First-principles data

* W2HfN (001) surface (space group P4/nmm): r2SCAN specific surface energy 1.5 J m⁻²
* Bi4Mg5Ba (space group P-3m1), point defect C_Bi, crystallographic site 2d, x/a = 1/3, y/b = 2/3, z/c = 0.4: r2SCAN+rVV10 with HSE06 band edges acceptor ionization energy (−1/0) 0.01 eV, (−1/0) defect level below the bottom of the conduction band 0.58 eV